Simulation summary

When In–Hf–O glass (34.8 at.% In, 4.3 at.% Hf and 60.9 at.% O) is calculated with r²SCAN+rVV10 (remark: a learned potential made the glass), the mass density ρm is 7.09 g/cc. We ran DFT (PBEsol) on Hf3ZrN2S2 [#156] (at the lattice parameters of Hf3ZrC2S2) and found that its electrical resistivity at 300 K is 27.5 μΩ cm. When hole-type charge carriers in rubidium chromate [#62] is calculated with HSE06 + SOC (remark: The holes are so heavy that they may hop rather than move in bands, which the calculation assumes), the Seebeck coefficient (1e+18 cm⁻³ doping, 900 K) is 878 uV/K, the Seebeck coefficient (1e+19 cm⁻³ doping, 900 K) is 680 uV/K, the Seebeck coefficient (1e+20 cm⁻³ doping, 900 K) is 481 uV/K and the Seebeck coefficient (1e+21 cm⁻³ doping, 900 K) is 282 uV/K. We ran r2SCAN meta-GGA on indium vanadate-V ((100) biaxial strain, ε = +0.75%) and found that its softest optical mode frequency at q = 0 (negative if unstable) is 89.37 cm^-1, its orientationally averaged electronic relative permittivity εr,∞ is 6.158 and its zero-frequency electronic refractive index (directional average) is 2.482. We ran DFT (PBEsol) on Li3HF2 [#71] and found that its static dielectric constant κ is 9.5. We ran MGGAC on an ultrathin sheet of Ag2TeI6 [#162] (4L) and found that its surface electron affinity (EA) is 4.44 eV. When AgPd5AlGa [#107] (at the lattice parameters of MgPd5AlGa) is calculated with SCAN, the average DOS within approximately ±0.2 eV of the Fermi level is 0.367 states/eV per atom. When Sc4MgAg2Zn [#166] is calculated with r2SCAN meta-GGA, the V/N is 20.3 Å3/atom. We ran r²SCAN+rVV10 with HSE06 band edges on an interstitial H atom (H_i) in Sb4(P2Se6)3 [#14] and found that its (1+/1−) level relative to the valence band maximum is 1.26 eV and its (1+/1−) level's depth below the conduction band minimum is 0.81 eV. When CsRbBi [#160] is calculated with r²SCAN+rVV10, the splitting of the top two valence bands is 0.00 eV. We ran r2SCAN meta-GGA on WNi3Pd2 [#65] and found that its N_5d(EF) of W in states/(eV·W atom) is 0.83, its N_3d(EF) of Ni in states/(eV·Ni atom) is 0.38 and its N_4d(EF) of Pd in states/(eV·Pd atom) is 0.38. We ran PET-OMat-S (machine-learned potential) on In3AlSb3As [#8] (remark: without LO-TO splitting) and found that its highest optical phonon frequency at Γ is 304 cm^-1. We ran r2SCAN meta-GGA on Ba5InGa5 [#187] and found that its color coordinate L* is 75, its colour parameter a* is 2, its color parameter b* is 0.00 and its metric chroma C*ab is 2. When Mg2FeNb2O8 [#15] is calculated with r²SCAN+U (remark: the magnetic order is undecided), the largest site-resolved magnetic moment is 3.43 μ_B, the saturation magnetic polarisation Js is 0.32 T and the energy advantage of parallel spin alignment over the best alternative arrangement is 0.0 meV per magnetic atom. We ran r2SCAN meta-GGA on Sr3Pd2Ga9 [#71] and found that its interband part of Im ε(ω) at a photon energy of 3 eV is 14 and its interband part of Im ε(ω) at a photon energy of 5 eV is 5.6. We ran r2SCAN meta-GGA on stannite Cu2MnSnSe4 [I-42m] and found that its maximum spin moment within an atomic sphere is 4.26 μ_B. When a (001)-oriented surface of sodium trihydrogen selenite [#14] (top layer O, then HSe) is calculated with r2SCAN meta-GGA, the occupied surface-state energy relative to the VBM is 0.34 eV and the mean in-plane tensile surface stress is 0.5 N/m. When trinickel boride [#62] is calculated with r2SCAN meta-GGA, the real relative permittivity (n² − k²) at 633 nm is -8.6 and the imaginary relative permittivity (2nk) at 633 nm is 20. We ran SevenNet-l3i5 (machine-learned potential) on a S atom occupying an As lattice site (S_As) in In2AsSb [#122] (1 in every 8 substituted) and found that its substitution energy is -0.34 eV. We ran r²SCAN+rVV10 shifted to the HSE06 gap on CsErHgS3 [#63] and found that its refractive index na at 589 nm is 2.38, its refractive index nb at 589 nm is 2.28 and its refractive index for 589 nm light polarised parallel to the c-axis is 2.52. We ran r2SCAN meta-GGA on Ag4Au3Sn2 [#12] and found that its N(EF) is 0.28 per eV per atom. We ran r²SCAN with HSE06 band edges on a missing N atom (v_N) in BeAl2SiN4 [#121] and found that its (3+/2+) level relative to the valence band maximum is 0.81 eV, its (3+/2+) level's depth below the conduction band minimum is 3.88 eV, its (2+/1+) level relative to the valence band maximum is 1.07 eV, its (2+/1+) level's depth below the conduction band minimum is 3.62 eV, its (1+/0) level relative to the valence band maximum is 4.23 eV and its (1+/0) level's depth below the conduction band minimum is 0.46 eV. When chalcopyrite lithium indium telluride (at a temperature of 300 K) is calculated with r²SCAN+rVV10, the phonon frequency below which 50% of the heat is carried is 25 cm^-1 and the phonon frequency below which 90% of the heat is carried is 55 cm^-1. We ran r²SCAN+U on TlCuO [#63] and found that its E_f is -0.58 eV atom⁻¹.